compound	symmetry	system	theory	remark	result
monoclinic Ba₂Bi₂O₂S₃	#12	mobile electrons	r²SCAN + spin-orbit coupling	-	S (600 K, doping 1e+18 cm⁻³) -658 uV/K; S (600 K, doping 1e+19 cm⁻³) -460 uV/K; S (600 K, doping 1e+20 cm⁻³) -262 uV/K; S (600 K, doping 1e+21 cm⁻³) -61 uV/K
monoclinic Y₂AgP₂O	#12	mobile electrons	HSE06 + spin-orbit coupling	-	S (600 K, doping 1e+18 cm⁻³) -125 uV/K; S (600 K, doping 1e+19 cm⁻³) -314 uV/K; S (600 K, doping 1e+20 cm⁻³) -153 uV/K; S (600 K, doping 1e+21 cm⁻³) -32 uV/K
ZnInAlSe4	I-4	electrons	HSE06 + spin-orbit coupling	-	S (600 K, doping 1e+18 cm⁻³) -373 uV/K; S (600 K, doping 1e+19 cm⁻³) -188 uV/K; S (600 K, doping 1e+20 cm⁻³) -69 uV/K
NaBa4CuO4(CO3)2	I-42m	electrons	HSE06 + spin-orbit coupling	-	S (600 K, doping 1e+18 cm⁻³) -639 uV/K; S (600 K, doping 1e+19 cm⁻³) -440 uV/K; S (600 K, doping 1e+20 cm⁻³) -242 uV/K; S (600 K, doping 1e+21 cm⁻³) -60 uV/K
trigonal Ba₃Hf₂TiO₉	#164	mobile electrons	r²SCAN + spin-orbit coupling	-	S (600 K, doping 1e+18 cm⁻³) -723 uV/K; S (600 K, doping 1e+19 cm⁻³) -525 uV/K; S (600 K, doping 1e+20 cm⁻³) -330 uV/K; S (600 K, doping 1e+21 cm⁻³) -151 uV/K
In2TeS5	P1	holes	r²SCAN + spin-orbit coupling	-	S (600 K, doping 1e+18 cm⁻³) 773 uV/K; S (600 K, doping 1e+19 cm⁻³) 575 uV/K; S (600 K, doping 1e+20 cm⁻³) 376 uV/K; S (600 K, doping 1e+21 cm⁻³) 178 uV/K
CaAgAs	P-62m	holes	HSE06 + spin-orbit coupling	-	S (600 K, doping 1e+18 cm⁻³) 38 uV/K; S (600 K, doping 1e+19 cm⁻³) 125 uV/K; S (600 K, doping 1e+20 cm⁻³) 59 uV/K
triclinic Sr(ClO₄)₂·4H₂O	#2	mobile electrons	r²SCAN + spin-orbit coupling	-	S (600 K, doping 1e+18 cm⁻³) -511 uV/K; S (600 K, doping 1e+19 cm⁻³) -315 uV/K; S (600 K, doping 1e+20 cm⁻³) -138 uV/K
Ag2GeTe3	Cc	electrons	HSE06 + spin-orbit coupling	-	S (600 K, doping 1e+18 cm⁻³) -245 uV/K; S (600 K, doping 1e+19 cm⁻³) -164 uV/K; S (600 K, doping 1e+20 cm⁻³) -130 uV/K
BaSrZnP2	Cmc21	holes	r²SCAN + spin-orbit coupling	The undoped crystal's own electrons and holes change the coefficient by 10 μV/K or more up to 10¹⁸ per cm³ at 900 K, and the second set's often at heavier doping and lower temperature too. Those values hang on the gap, and on giving electrons and holes the same relaxation time. r2SCAN usually makes a gap too narrow. HSE06 gives these bands a gap of 1.28 eV	S (600 K, doping 1e+18 cm⁻³) 555 uV/K; S (600 K, doping 1e+19 cm⁻³) 361 uV/K; S (600 K, doping 1e+20 cm⁻³) 196 uV/K; S (600 K, doping 1e+21 cm⁻³) 85 uV/K
trigonal BaBi₂O₆	#162	mobile electrons	HSE06 + spin-orbit coupling	-	S (600 K, doping 1e+18 cm⁻³) -487 uV/K; S (600 K, doping 1e+19 cm⁻³) -292 uV/K; S (600 K, doping 1e+20 cm⁻³) -122 uV/K
hexagonal Ba₃Ti₃O₆(BO₃)₂	#189	mobile electrons	HSE06 + spin-orbit coupling	-	S (600 K, doping 1e+18 cm⁻³) -639 uV/K; S (600 K, doping 1e+19 cm⁻³) -441 uV/K; S (600 K, doping 1e+20 cm⁻³) -248 uV/K; S (600 K, doping 1e+21 cm⁻³) -69 uV/K